DFT results

DFT (r2SCAN) gives La2YSi2 (P4/mbm) a reflectance (450 nm) of 42 %, a reflectance (550 nm) of 51 %, a reflectance (633 nm) of 49 % and a reflectance (650 nm) of 49 %.